DFT results

rev-vdW-DF2 gives Mo<sub>3</sub>S<sub>4</sub>Se<sub>2</sub> in P3m1, No. 156 a unit cell volume of 167.0 Å³ and a number of atoms in the cell of 9.